Task: estimate the r2SCAN meta-GGA result for Sc3Ti2Ge3 (P6_3/mcm).
Answer: shear modulus 80 GPa and Young's modulus (Y) 189 GPa

Q: What does r2SCAN meta-GGA give for ScTiSb (I4/mmm)?
A: The shear modulus is 49.6 GPa, the Young's modulus (Y) is 125 GPa, the Poisson ratio (ν) is 0.26, the calculated density is 5.59 g/cc, the B is 83.6 GPa and the universal anisotropy index A^U is 0.75.